## LaYO3 (lanthanum yttrium oxide) [R-3, no. 148]
HSE06 hybrid DFT results
volume: 16.0 Å³/atom